At the r2SCAN level, trigonal Sr2ZnMnO2S2 (#156) (300 K) shows an intragranular κ_lat along the a axis (grain size 100 nm) of 4.0 W m⁻¹ K⁻¹, a phonon thermal conductivity in the b direction inside one 100 nm grain of 4.0 W m⁻¹ K⁻¹ and a lattice thermal conductivity κL of an individual 100 nm crystallite along the c axis of 2.6 W m⁻¹ K⁻¹. According to HSE12, trigonal Cd2SrAs2 (#164) has a theoretical direct band gap of 1.140 eV. According to r2SCAN+rVV10, an InN (0001)A/TlInTe2 (110) stack has a work of separation per unit area of 0.93 J m⁻² and a shortest distance across the interface of 2.12 angstrom. At the r2SCAN level, the (1-10) surface of LaAlBr6 (P-1) shows a specific surface energy of 0.09 J m⁻².